Simulation summary

We ran PBEsol+DMFT on HfZrV2Se2Te6 [Pm] and found that its linear specific heat coefficient γ is 75.77 mJ/(mol K²).